* MoCu6O8 (R-3): r2SCAN+U r2SCAN+U BTE phonon MFP at 50% thermal conductivity accumulation at 300 K 140.7 nm, four-phonon scattering fraction for heat-carrying modes at 300 K from the Boltzmann transport equation with r2SCAN+U 4.1 %, increase in κ_L for isotopically pure versus natural material at 300 K in r2SCAN+U 1.72 %